Q: What does SevenNet-0 (machine-learned potential) give for tetragonal HfZr$_{3}$S$_{8}$ in P-4m2, tetragonal?
A: The unit cell volume is 248.4 Å³ and the number of formula units Z is 1.

Q: What does r2SCAN give for monoclinic Ca$_{2}$(O$_{2}$)F$_{2}$ in C2/m, monoclinic?
A: The unit cell volume (12 atoms) is 156.6 Å³ and the volume per atom is 13.05 Å³.

Q: What does r2SCAN give for Re3Tc in Pm-3m?
A: The unit cell volume (Z = 1) is 58.52 Å³.

Task: estimate the PBEsol result for trigonal RuRh$_{2}$ in P-3m1, trigonal.
Answer: cell volume 40.36 Å³ and number of formula units Z 1

Q: What does r2SCAN give for Eu2(CN2)F2 in P-3m1?
A: The conventional cell volume is 115.6 Å³ and the number of formula units Z is 1.

Task: estimate the MACE-MPA-0 (machine-learned potential) result for rhombohedral PbSi$_{6}$C$_{2}$Ge$_{5}$ in R3m, rhombohedral.
Answer: cell volume V (hexagonal axes, Z = 3) 828.6 Å³ and volume per atom 19.73 Å³

Q: What does PBEsol give for trigonal HfTa$_{2}$SiC$_{4}$ in P3m1, trigonal?
A: The cell volume V is 107.4 Å³ and the number of formula units Z is 1.

Q: What does HSE06 give for rhombohedral potassium hexafluoroarsenate(V) in R-3, rhombohedral?
A: The unit cell volume (hexagonal axes, 24 atoms) is 362.6 Å³.